Simulation summary

r2SCAN+rVV10 with HSE06 band edges run on WMoSe4 in P-6m2, Se vacancy, site 2i at 2/3 1/3 0.37, in the growth that favours it most finished: defect formation energy ΔH_D,q (q = 0, E_F = E_V) = 2.16 eV, defect formation energy ΔH_D,q (q = -1, E_F = E_V) = 3.04 eV, defect formation energy ΔH_D,q (q = -2, E_F = E_V) = 4.70 eV
r2SCAN with HSE06 band edges run on orthorhombic Ba2Ge in Pnma, No. 62, N_Ge center, in the growth that favours it most (remark: further charges may be stable) finished: defect formation energy ΔH_D,q (q = +1, E_F = E_V) = 1.02 eV, defect formation energy ΔH_D,q (q = 0, E_F = E_V) = 1.33 eV, defect formation energy ΔH_D,q (q = -1, E_F = E_V) = 2.18 eV
r2SCAN+rVV10 with HSE06 band edges run on monoclinic PdGeS3 in C2/m, No. 12, Pd_Ge center, in the growth that favours it most finished: defect formation energy ΔH_D,q (q = +2, E_F = E_V) = 1.87 eV, defect formation energy ΔH_D,q (q = +1, E_F = E_V) = 1.84 eV, defect formation energy ΔH_D,q (q = 0, E_F = E_V) = 2.29 eV, defect formation energy ΔH_D,q (q = -1, E_F = E_V) = 3.42 eV, defect formation energy ΔH_D,q (q = -2, E_F = E_V) = 5.36 eV, defect formation energy ΔH_D,q (q = -3, E_F = E_V) = 8.31 eV
r2SCAN with HSE06 band edges run on triclinic GaPSeS3 in P1, No. 1, V_Se center, in the growth that favours it most finished: defect formation energy ΔH_D,q (q = +2, E_F = E_V) = 0.08 eV, defect formation energy ΔH_D,q (q = +1, E_F = E_V) = 0.68 eV, defect formation energy ΔH_D,q (q = 0, E_F = E_V) = 1.51 eV, defect formation energy ΔH_D,q (q = -1, E_F = E_V) = 3.55 eV, defect formation energy ΔH_D,q (q = -2, E_F = E_V) = 5.85 eV
r2SCAN with HSE06 band edges run on rutile GeO2 in P42/mnm, No. 136, Ge_i center, in the growth that favours it most (remark: further charges may be stable) finished: defect formation energy ΔH_D,q (q = 0, E_F = E_V) = 8.06 eV
r2SCAN with HSE06 band edges run on rhombohedral Ba2Zr7O16 in R-3, No. 148, Mn_Zr center, site 3a at 0 0 0, in the growth that favours it most finished: defect formation energy ΔH_D,q (q = +2, E_F = E_V) = -0.32 eV, defect formation energy ΔH_D,q (q = +1, E_F = E_V) = 0.46 eV, defect formation energy ΔH_D,q (q = -1, E_F = E_V) = 4.29 eV, defect formation energy ΔH_D,q (q = -2, E_F = E_V) = 7.72 eV
r2SCAN with HSE06 band edges run on cubic Na8GeAs4 in Fd-3m, No. 227, As_Ge center, in the growth that favours it most (remark: further charges may be stable) finished: defect formation energy ΔH_D,q (q = +1, E_F = E_V) = -0.04 eV
r2SCAN with HSE06 band edges run on Al5As3S3 in Pmm2, N on S's site, site 2h at 0.5 0.34 0.27, in the growth that favours it most (remark: further charges may be stable) finished: defect formation energy ΔH_D,q (q = 0, E_F = E_V) = 2.18 eV, defect formation energy ΔH_D,q (q = -1, E_F = E_V) = 2.82 eV
r2SCAN with HSE06 band edges run on cubic Sc4C3 in I-43d, No. 220, Li_i center, in the growth that favours it most finished: defect formation energy ΔH_D,q (q = +1, E_F = E_V) = 2.59 eV, defect formation energy ΔH_D,q (q = 0, E_F = E_V) = 3.60 eV, defect formation energy ΔH_D,q (q = -1, E_F = E_V) = 5.38 eV
r2SCAN+rVV10 with HSE06 band edges run on trigonal KInBr3 in P-3, No. 147, V_Br center, site 6g at 0.09 0.39 0.12, in the growth that favours it most finished: defect formation energy ΔH_D,q (q = +1, E_F = E_V) = -1.30 eV, defect formation energy ΔH_D,q (q = 0, E_F = E_V) = 1.17 eV, defect formation energy ΔH_D,q (q = -1, E_F = E_V) = 3.38 eV
r2SCAN with HSE06 band edges run on tetragonal ordered AgIn0.5Ga0.5S2 in I-4, No. 82, V_In center, in the growth that favours it most (remark: further charges may be stable) finished: defect formation energy ΔH_D,q (q = +3, E_F = E_V) = 1.58 eV, defect formation energy ΔH_D,q (q = +2, E_F = E_V) = 1.62 eV, defect formation energy ΔH_D,q (q = +1, E_F = E_V) = 1.77 eV, defect formation energy ΔH_D,q (q = 0, E_F = E_V) = 2.92 eV, defect formation energy ΔH_D,q (q = -2, E_F = E_V) = 4.44 eV, defect formation energy ΔH_D,q (q = -3, E_F = E_V) = 5.99 eV
r2SCAN with HSE06 band edges run on wurtzstannite Cu2ZnSnS4, Cu_Zn center, in the growth that favours it most finished: defect formation energy ΔH_D,q (q = 0, E_F = E_V) = 0.67 eV, defect formation energy ΔH_D,q (q = -1, E_F = E_V) = 0.78 eV